Calculations on ZnCd2Se3 (P3m1) (-2% uniaxial strain along [0001]) with PET-OMAD-S (machine-learned potential) yield a wavenumber of the lowest-lying optical phonon at the Brillouin zone centre (negative if imaginary) of 21.96 1/cm.

With DFT-PBEsol, we obtain for InAl2NP2 (Imm2) a wavenumber of the lowest-lying optical phonon at the Brillouin zone centre (negative if imaginary) of 121.6 1/cm.

Calculations on Cu3VS3Se (R3m) with DFT-r2SCAN yield a wavenumber of the lowest-lying optical phonon at the Brillouin zone centre (negative if imaginary) of 87.43 1/cm, an average ε_∞ of 7.072 and a polarization-averaged long-wavelength refractive index of 2.659.

Calculations on Fe6SnGe (P4/mmm) with MACE-MPA-0 (machine-learned potential) yield a wavenumber of the lowest-lying optical phonon at the Brillouin zone centre (negative if imaginary) of 110.5 1/cm.

Calculations on TiMo2Se6 (P3m1) (-1.5% biaxial strain in the (0001) plane) with r²SCAN+D3(BJ) yield a wavenumber of the lowest-lying optical phonon at the Brillouin zone centre (negative if imaginary) of 20.92 1/cm.

Calculations on Sr2AlO3H (I4mm) (+3% biaxial strain in the (110) plane, other dimensions held) with DFT-r2SCAN yield a wavenumber of the lowest-lying optical phonon at the Brillouin zone centre (negative if imaginary) of 112.3 1/cm, an average ε_∞ of 3.489 and a polarization-averaged long-wavelength refractive index of 1.868.

With rev-vdW-DF2, we obtain for In4P3Sb (R3m) a wavenumber of the lowest-lying optical phonon at the Brillouin zone centre (negative if imaginary) of 23.71 1/cm.

Calculations on Ta4CoSi (I422) with DFT (LDA) yield a wavenumber of the lowest-lying optical phonon at the Brillouin zone centre (negative if imaginary) of 91.27 1/cm.

Calculations on Ga3AlPBi3 (Amm2) with DFT (LDA) yield a wavenumber of the lowest-lying optical phonon at the Brillouin zone centre (negative if imaginary) of 28.76 1/cm.

With DFT-r2SCAN, we obtain for RbCdBiF6 (P312) a wavenumber of the lowest-lying optical phonon at the Brillouin zone centre (negative if imaginary) of -51.09 1/cm, an average ε_∞ of 2.205, a polarization-averaged long-wavelength refractive index of 1.485 and a n_e − n_o of -0.107.

With PET-OMat-S (machine-learned potential), we obtain for V3Zn6Al2Ga (C2/m) (-2.25% biaxial strain in the (001) plane) a wavenumber of the lowest-lying optical phonon at the Brillouin zone centre (negative if imaginary) of 114.6 1/cm.

With DFT-PBEsol, we obtain for GeSn10C (P3m1) a wavenumber of the lowest-lying optical phonon at the Brillouin zone centre (negative if imaginary) of 22.52 1/cm.

Calculations on Mg2HgZnS4 (P3m1) (at 2 GPa) with DFT-r2SCAN yield a wavenumber of the lowest-lying optical phonon at the Brillouin zone centre (negative if imaginary) of 25.38 1/cm, an average ε_∞ of 5.038 and a polarization-averaged long-wavelength refractive index of 2.244.

Calculations on Mg2TiO4 (C2/m) with DFT-PBEsol yield a wavenumber of the lowest-lying optical phonon at the Brillouin zone centre (negative if imaginary) of -174.8 1/cm.

Calculations on NiCuAg3 (Cm) (at 16 GPa) with MACE-MPA-0 (machine-learned potential) yield a wavenumber of the lowest-lying optical phonon at the Brillouin zone centre (negative if imaginary) of 120.3 1/cm.

Calculations on VB2 (R-3m) (on the lattice of CrB2) with DFT-PBEsol yield a wavenumber of the lowest-lying optical phonon at the Brillouin zone centre (negative if imaginary) of 325.5 1/cm.

With BEEF-vdW, we obtain for NbNi4Al5 (P4/mmm) a wavenumber of the lowest-lying optical phonon at the Brillouin zone centre (negative if imaginary) of 90.00 1/cm.

Calculations on BaPd2Sn (R-3m) with AM05 yield a wavenumber of the lowest-lying optical phonon at the Brillouin zone centre (negative if imaginary) of 56.59 1/cm.

Calculations on SrLaAsS (R3m) (+5.4% shear strain between [11-20] and [0001]) with r²SCAN+D3(BJ)-ATM yield a wavenumber of the lowest-lying optical phonon at the Brillouin zone centre (negative if imaginary) of 90.05 1/cm.

With r²SCAN+rVV10, we obtain for TlCdFBr2 (P2_1/m) (+0.5% biaxial strain in the (001) plane) a wavenumber of the lowest-lying optical phonon at the Brillouin zone centre (negative if imaginary) of 35.98 1/cm.

Calculations on Cd3SnSeTe3 (P4/mmm) with DFT-PBEsol yield a wavenumber of the lowest-lying optical phonon at the Brillouin zone centre (negative if imaginary) of -39.29 1/cm.

With DFT-HSE06, we obtain for MgCdTeS (Pm) (+3.6% shear strain between [001] and [010]) a wavenumber of the lowest-lying optical phonon at the Brillouin zone centre (negative if imaginary) of 28.82 1/cm.

Calculations on Pt2IrAg (Pmmm) with MACE-MPA-0 (machine-learned potential) yield a wavenumber of the lowest-lying optical phonon at the Brillouin zone centre (negative if imaginary) of 76.06 1/cm.

Calculations on HfSnO4 (P2_1/c) with DFT-PBEsol yield a wavenumber of the lowest-lying optical phonon at the Brillouin zone centre (negative if imaginary) of 83.53 1/cm.

Calculations on CdZn3Se3Te (Pmm2) (+1.2% uniaxial strain along [010]) with DFT-PBEsol yield a wavenumber of the lowest-lying optical phonon at the Brillouin zone centre (negative if imaginary) of 44.72 1/cm.

Calculations on Ag5Al (P4/mmm) (at 6 GPa) with DFT-HSE06 yield a wavenumber of the lowest-lying optical phonon at the Brillouin zone centre (negative if imaginary) of 64.80 1/cm.

With SevenNet-l3i5 (machine-learned potential), we obtain for Sr3In2SnGe (Imm2) a wavenumber of the lowest-lying optical phonon at the Brillouin zone centre (negative if imaginary) of 19.36 1/cm.

Calculations on MgZr3 (P-6m2) with PET-OMat-S (machine-learned potential) yield a wavenumber of the lowest-lying optical phonon at the Brillouin zone centre (negative if imaginary) of 58.23 1/cm.

Calculations on rhombohedral KNbO3 (R3m) with DFT-PBEsol yield a wavenumber of the lowest-lying optical phonon at the Brillouin zone centre (negative if imaginary) of 176.7 1/cm, a direction-averaged lattice contribution to the thermal conductivity at 300 K of 8.539 W m⁻¹ K⁻¹, a phonon thermal conductivity perpendicular to the c-axis at 300 K of 8.779 W m⁻¹ K⁻¹, a κ_L along the c axis at 300 K of 8.060 W m⁻¹ K⁻¹ and an orientation-averaged phonon thermal conductivity at 300 K for isotopically pure material of 8.588 W m⁻¹ K⁻¹. Measurements on KNbO3 (orthorhombic, Amm2) find a thermal conductivity of 4 W/(m K).

Calculations on AlB2P3 (P3m1) (at 8 GPa) with DFT-PBEsol yield a wavenumber of the lowest-lying optical phonon at the Brillouin zone centre (negative if imaginary) of 94.21 1/cm.

With MACE-MPA-0 (machine-learned potential), we obtain for K2AgOBr (P4/mmm) a wavenumber of the lowest-lying optical phonon at the Brillouin zone centre (negative if imaginary) of 50.14 1/cm.

Calculations on Mg2AgGaTe4 (I-42m) (+4.5% uniaxial strain along [001]) with HISS yield a wavenumber of the lowest-lying optical phonon at the Brillouin zone centre (negative if imaginary) of 45.39 1/cm.